Simulation summary

formula, symmetry, functional, remark, result
wurtzite LiCl, -, r2SCAN+rVV10, -, net magnetic moment per f.u. 0.00 μ_B
trigonal Cu5Be10Co3Ga2O10, "P3m1, no. 156", r²SCAN, the magnetic order is undecided, net moment per formula unit 5.50 μB
orthorhombic V2Pd2GeSi, "Pmc21, no. 26", r2SCAN+D3(BJ)-ATM, another spin order may be lower, magnetic moment per formula unit 2.88 μB
orthorhombic RbAlTi2O6, "Cmcm, no. 63", r2SCAN+rVV10, -, total spin moment per formula unit 0.00 μB
trigonal NaHfTi2N4, "P3m1, no. 156", r²SCAN, -, total magnetic moment per formula unit 0.00 μB
ZrCrFe, Amm2, r²SCAN, -, net moment 0.91 μB/formula unit
LiCo3C, Pm-3m, r²SCAN, -, total magnetic moment 4.57 μB per formula unit
tetragonal InSbO4, "P-421m, no. 113", r2SCAN+rVV10, -, net moment 0.00 μB/formula unit
YMoAlC, C2/c, r²SCAN, -, magnetic moment 0.00 μB/formula unit
monoclinic CuMnBiSe3, "P21/m, no. 11", r²SCAN, not the ground state, total spin moment 5.00 μB/formula unit
rhombohedral Sb4Se3, "R-3m, no. 166", r2SCAN+rVV10, -, net magnetic moment 0.00 μB per formula unit
cubic LiTl2CrF6, "Fm-3m, no. 225", PBE+U, -, net moment 3.0 μB/formula unit
CsNaLi3Cl5, Pm, r²SCAN, -, magnetic moment 0.00 μB per formula unit
tetragonal Sr2CuO2Br2, "I4/mmm, no. 139", B3LYP, it relaxed far from the starting structure; in its own antiferromagnetic order, total magnetic moment per formula unit 0.00 μB
triclinic YAc3Be4O10, "P1, no. 1", r²SCAN, -, total magnetic moment 0.00 μB/formula unit
orthorhombic CaGdPd6, "Pmma, no. 51", r²SCAN, the magnetic order is undecided, magnetic moment 7.15 μB per formula unit
orthorhombic LiMnSi2O6, "Cmc21, no. 36", r2SCAN+U+rVV10, -, net magnetic moment per f.u. 0.00 μ_B
C-type Sm2O3, -, r²SCAN, 4f moments left out, magnetic moment 0.00 μB per formula unit
MgS, P42/mnm, PBE, -, magnetic moment 0.00 μB/formula unit
monoclinic Ca3V2O8, "C2/m, no. 12", r²SCAN, -, net magnetic moment per f.u. 0.00 μ_B
HfVAl, Amm2, r²SCAN, -, net moment per formula unit 0.00 μB
orthorhombic KTiTaO5, "Pnma, no. 62", r2SCANh, -, net moment 0.00 μB/formula unit
orthorhombic Ir2RhCo2, "Cmcm, no. 63", optB88-vdW, another spin order may be lower, total spin moment per formula unit 1.79 μB
cubic GdCu4In, "F-43m, no. 216", r²SCAN, -, total spin moment per formula unit 0.00 μB
V4HgO10, C2/m, PBE+U, -, total spin moment per formula unit 1.01 μB
tetragonal K2AuPuO6, "I4/mmm, no. 139", r²SCAN, -, total magnetic moment 0.00 μB per formula unit
monoclinic V2Hf2S5Se3, "Pm, no. 6", HLE17, another spin order may be lower, total spin moment per formula unit 2.22 μB
Ba2SrLaRu2Ta2O12, P42/nnm, r²SCAN, the magnetic order is undecided, magnetic moment per formula unit 1.0 μB
orthorhombic PCl3, "Pnma, no. 62", r2SCAN+D4, -, net magnetic moment 0.00 μB per formula unit
monoclinic Sr2FeNbO6, "C2/m, no. 12", PBEsol+SOC, not the ground state, total spin moment 4.81 μB/formula unit
MnCr2SnO6, R3, r2SCAN+rVV10, -, net magnetic moment per f.u. 1.0 μ_B
orthorhombic GeTeS, "I212121, no. 24", r2SCAN+rVV10, -, magnetic moment 0.00 μB per formula unit